First-principles data

compound; space group; case; theory; result
Ir5Pd; Pm, #6; 4 GPa; PBEsol+DMFT; electronic specific-heat coefficient γ 17.892 mJ/(mol K²)
Cu2CTe3; P21/m, #11; -; PET-MAD, harmonic, on a structure that the potential relaxed and DFT didn't; "MLIP ratio of the top to the bottom of the first phonon gap (1 if gapless) 1; zero-point energy from a machine-learned potential 44.7 meV atom⁻¹; vibrational contribution to the entropy at T = 298 K (ML potential) 239.4 J/(mol K)"